Computed values

## a-Nb16.7La9Al7.7O66.7
r2SCAN+rVV10 results
remark: a learned potential made the glass
k_min(300 K) in the Cahill-Pohl model: 0.88 W/(m K)
high-temperature amorphous limit of thermal conductivity (Cahill–Pohl): 0.98 W/(m K)
longitudinal acoustic velocity: 4.97 km s⁻¹
transverse elastic wave velocity: 2.56 km s⁻¹

## amorphous silicon-selenium (29 at.% Si and 71 at.% Se)
r2SCAN+rVV10 results
remark: a learned potential made the glass; its conductivities tend to be high
k_min(300 K) in the Cahill-Pohl model: 0.25 W/(m K)
high-temperature amorphous limit of thermal conductivity (Cahill–Pohl): 0.26 W/(m K)
longitudinal acoustic velocity: 2.20 km s⁻¹
transverse elastic wave velocity: 1.20 km s⁻¹

## amorphous As29Si22Ge19Se30
r2SCAN+rVV10 results
remark: a learned potential made the glass; its conductivities tend to be high
k_min(300 K) in the Cahill-Pohl model: 0.45 W/(m K)
high-temperature amorphous limit of thermal conductivity (Cahill–Pohl): 0.46 W/(m K)
longitudinal acoustic velocity: 3.33 km s⁻¹
transverse elastic wave velocity: 1.94 km s⁻¹

## amorphous Al55Si45 oxynitride with 29% N
r2SCAN+rVV10 results
remark: a learned potential made the glass
k_min(300 K) in the Cahill-Pohl model: 1.4 W/(m K)
high-temperature amorphous limit of thermal conductivity (Cahill–Pohl): 1.9 W/(m K)
longitudinal acoustic velocity: 8.22 km s⁻¹
transverse elastic wave velocity: 4.62 km s⁻¹

## a-Hf23.2Al9.9Sr9.9O28.5N28.5
r2SCAN+rVV10 results
remark: a learned potential made the glass
k_min(300 K) in the Cahill-Pohl model: 0.85 W/(m K)
high-temperature amorphous limit of thermal conductivity (Cahill–Pohl): 0.93 W/(m K)
longitudinal acoustic velocity: 4.79 km s⁻¹
transverse elastic wave velocity: 2.52 km s⁻¹

## a-Sn24.2Zn9.9Hf2.6O63.4
r2SCAN+rVV10 results
remark: a learned potential made the glass
k_min(300 K) in the Cahill-Pohl model: 0.97 W/(m K)
high-temperature amorphous limit of thermal conductivity (Cahill–Pohl): 1.1 W/(m K)
longitudinal acoustic velocity: 5.20 km s⁻¹
transverse elastic wave velocity: 2.70 km s⁻¹

## a-Hf24.7Ge8.7O66.7
r2SCAN+rVV10 results
remark: a learned potential made the glass
k_min(300 K) in the Cahill-Pohl model: 0.91 W/(m K)
high-temperature amorphous limit of thermal conductivity (Cahill–Pohl): 1.0 W/(m K)
longitudinal acoustic velocity: 4.65 km s⁻¹
transverse elastic wave velocity: 2.52 km s⁻¹

## amorphous Ge50Se24Te17S9
r2SCAN+rVV10 results
remark: a learned potential made the glass; its conductivities tend to be high
k_min(300 K) in the Cahill-Pohl model: 0.37 W/(m K)
high-temperature amorphous limit of thermal conductivity (Cahill–Pohl): 0.37 W/(m K)
longitudinal acoustic velocity: 2.88 km s⁻¹
transverse elastic wave velocity: 1.60 km s⁻¹

## a-Hf29.1Mg4.4Sr2.9O59.8N3.8
r2SCAN+rVV10 results
remark: a learned potential made the glass
k_min(300 K) in the Cahill-Pohl model: 0.91 W/(m K)
high-temperature amorphous limit of thermal conductivity (Cahill–Pohl): 1.0 W/(m K)
longitudinal acoustic velocity: 4.83 km s⁻¹
transverse elastic wave velocity: 2.50 km s⁻¹